r²SCAN gives AlHf₂N MAX phase a cell volume V of 125.0 Å³ and a number of formula units Z of 2. GGA-PBEsol gives NiCo₅ (P-62m, no. 189) a cell volume of 62.18 Å³ and a number of formula units Z of 1. r²SCAN predicts that VSi₄ (Im-3m, no. 229) has a unit-cell volume of 158.4 Å³ and a number of formula units Z of 2. GGA-PBEsol predicts that Al₂InP₂As (P3m1, no. 156) has a cell volume of 137.1 Å³ and a number of formula units Z of 1. r²SCAN gives Ni₃Co₃C (P-3m1, no. 164) a unit cell volume of 149.8 Å³ and a number of atoms in the cell of 14. MS2 gives hexagonal close-packed titanium a unit cell volume (2 atoms) of 34.38 Å³. SevenNet-l3i5+D3(BJ) (machine-learned potential) predicts that GaYCO (R-3m, no. 166) has a cell volume (hexagonal axes, Z = 6) of 326.1 Å³. r²SCAN+rVV10 gives Y2SnC (P63/mmc) a volume of the conventional unit cell (8 atoms) of 178.2 Å³. r²SCAN gives fcc copper a unit cell volume of 45.70 Å³ and a number of atoms in the cell of 4. PET-MAD-S 1.6 (machine-learned potential) gives SrB₂S₄ (Cccm, no. 66) a cell volume V of 548.2 Å³ and a number of formula units Z of 4. r²SCAN+rVV10 gives bismuth monobromide (C2/m, no. 12) a unit cell volume (Z = 8) of 556.2 Å³. GGA-PBEsol predicts that TaTiH₃ (Pmm2, no. 25) has a cell volume V of 41.40 Å³ and a number of formula units Z of 1.